Computed values

When In2Ga7 (P-31m) is calculated with DFT (r2SCAN), the bulk modulus is 52 GPa.
When tetragonal Ta2Pd (#129) is calculated with DFT (r2SCAN), the bulk modulus is 210 GPa.
When monoclinic YScCr2Si2C (#8) is calculated with DFT (r2SCAN), the bulk modulus is 109 GPa.
When Ti3VC2 (Imma) is calculated with DFT (r2SCAN), the bulk modulus is 199 GPa.